First-principles data

Calculations on orthorhombic GeSiO4 (Cmmm, #65) with r2SCAN meta-GGA yield a lowest optical phonon at the zone centre (negative if imaginary) of 196.0 cm⁻¹, a mean linear thermal expansion coefficient at 300 K of 4.280 10⁻⁶/K, a mean Grüneisen parameter at 300 K of 1.196, a heat capacity at constant pressure at 300 K of 92.34 J/(mol K) and an entropy at 298.15 K of 63.72 J/(mol K).